Sc$_2$CrGaC (No. 123) / r²SCAN / largest spin moment within a sphere: 2.43 μB
crystalline W$_3$Mo on Al$_2$O$_3$ / r²SCAN (remark: a learned potential made the glass; this method failed its lab check) / effective work function: 4.304 eV
Y2Ir5InSi2 (P4/mbm) / r²SCAN / formation energy: -0.9 eV/atom
CaNiZn$_4$ (No. 187) / GGA-PBEsol / resistivity times mean free path, ρλ (in the basal plane): 13.91 10⁻¹⁶ Ω m² / resistivity times mean free path, ρλ (along c): 8.404 10⁻¹⁶ Ω m² / Poisson's ratio (Hill average): 0.293 / longitudinal speed of sound in a polycrystal: 4.741 km/s / transverse speed of sound in a polycrystal: 2.564 km/s / elastic Debye temperature: 338.9 K
ScMn$_2$Si$_2$ (No. 139) / HSE06 (remark: doubtful) / lowest optical phonon at the zone centre (negative if imaginary): 170.4 cm⁻¹
HfNi$_2$Ir (No. 123) / r²SCAN / field gradient's asymmetry (Hf): 0.00 / field gradient Vzz (Ni): 1.54 ×10²¹ V/m² / field gradient's asymmetry (Ni): 0.42
Zr$_2$NiIr$_3$Si$_4$ (No. 115) / r²SCAN / permittivity at 633 nm (ε1): 0.82 / permittivity at 633 nm (ε2): 17
MFM-300(V(III)) (C$_{16}$H$_8$O$_{10}$V$_2$) / r2SCAN+rVV10 / field gradient Vzz (V): -6.97 ×10²¹ V/m² / field gradient's asymmetry (V): 0.98 / quadrupole coupling size (V): 8.77 MHz / highest NQR line (V): 1.69 MHz
Ba2Ag5AmS6 (C2/m) / r²SCAN / mean Bader charge (Ag): 0.34 e / mean Bader charge (Ba): 1.49 e / mean Bader charge (Am): 1.74 e / mean Bader charge (S): -1.07 e
Hf$_2$AlN (No. 166) / BLYP / volume: 16 Å³/atom
C49-type TiSi$_2$(001) with a Sc(0001) overlayer / r2SCAN+rVV10 (remark: this method failed its lab check) / work of separation: 3.22 J/m² / work of adhesion (at most twice the metal's surface energy): 3.00 J/m² / contact angle: 0 degrees
amorphous B$_{0.5}$Si$_{0.5}$O$_{1.548}$N$_{0.135}$ / r2SCAN+rVV10 (remark: a learned potential made the glass) / harmonic heat capacity (100 K): 0.292 J/(g K) / harmonic heat capacity (150 K): 0.444 J/(g K) / harmonic heat capacity (200 K): 0.578 J/(g K) / harmonic heat capacity (250 K): 0.695 J/(g K) / harmonic heat capacity (300 K): 0.796 J/(g K) / harmonic heat capacity (400 K): 0.958 J/(g K)
CoNi$_3$Pd$_2$ (No. 156), fixed CoNi$_3$Cu$_2$ cell / MACE-MPA-0 (machine-learned potential) / lowest optical phonon at the zone centre (negative if imaginary): 70.51 cm⁻¹
ZrCu2Ga (Fm-3m), -1.5% uniaxial strain along [111] / GGA-PBEsol / density of states within about 0.2 eV of the Fermi level: 0.296 states/eV per atom / mean Fermi velocity: 7.439 10⁵ m/s / energy relative to the unstrained cell: 1.759 meV/atom / uniaxial stress, positive in tension: -2.776 GPa
CaZrP$_2$O$_8$ (No. 119), temperature: 300, grain: 20 / Boltzmann equation in PET-MAD, on a structure that the potential relaxed and DFT didn't / mean lattice thermal conductivity at 300 K by the Boltzmann equation in a learned potential: 11.56 W/(m K) / lattice thermal conductivity in its best direction at 300 K by the Boltzmann equation in a learned potential: 15.85 W/(m K) / lattice thermal conductivity in its worst direction at 300 K by the Boltzmann equation in a learned potential: 9.41 W/(m K) / ratio of the best direction's lattice thermal conductivity to the worst's at 300 K by the Boltzmann equation in a learned potential: 1.69 / mean lattice thermal conductivity with one isotope of each element at 300 K by the Boltzmann equation in a learned potential: 11.68 W/(m K) / mean width of the phonons, as a share of their frequency, at 300 K by the Boltzmann equation in a learned potential: 1.16 %
InSiTe3 (R-3) / HSE06+D3 / volume: 29 Å³/atom
Ta2NbFe8Ga (P3m1) / r²SCAN / sizes of spin moments (with spin-orbit coupling, Nb): 0.39 μB / net spin moment (with spin-orbit coupling): 16.00 μB per formula unit
ZrIBr$_2$ (No. 40) / r2SCAN+rVV10 / field gradient Vzz (Zr): -12.0 ×10²¹ V/m² / field gradient's asymmetry (Zr): 0.07 / quadrupole coupling size (Zr): 50.9 MHz / highest NQR line (Zr): 15.3 MHz / field gradient Vzz (I): -16.0 ×10²¹ V/m² / field gradient's asymmetry (I): 0.96
Rb$_3$AuSn$_4$ (No. 59) / r2SCAN+rVV10 / lattice thermal conductivity in its best direction at 300 K by the Boltzmann equation in r2SCAN: 0.87 W/(m K)
MnGe$_6$Se$_8$ (No. 148) / r2SCAN+rVV10 / magnetisation: 0.095 T
Ti$_3$W$_2$MoC$_6$ (No. 166) / r²SCAN / net magnetic moment: 0.0 μB/atom
Hf$_8$C$_5$N$_3$ (No. 166) / r²SCAN / absorption of a small sphere in water (400 to 700 nm): 18 μm²/μm³ / absorption of a small sphere in water (700 to 1350 nm): 16 μm²/μm³
HgSiF$_6$ (No. 148) / r²SCAN / hole mass (in the ab plane): 3.4 m_e / hole mass (along c): 3.6 m_e
BaSrIn$_4$P$_4$ (No. 10) / GGA-PBEsol (remark: doubtful: the gap is so narrow that the bands may be crossed or inverted) / computed band gap: 0.1 eV